crystal	space group	functional	result
β-BaZn2As2	I4/mmm	r2SCAN+rVV10	volume of the unit cell 226.5 Å³; number of formula units Z 2
CuZnTe2	R3m	r2SCAN+rVV10	volume of the unit cell (hexagonal axes) 314.2 Å³; number of formula units Z 3
monoclinic C2N2Te4	P21/c	PET-MAD-S 1.6+D3(BJ) (machine-learned potential)	volume of the unit cell (Z = 4) 930.5 Å³; volume per atom 29.08 Å³
tetragonal Nb8Ru	I4/mmm	PBEsol	volume of the unit cell 304.2 Å³; number of atoms in the cell 18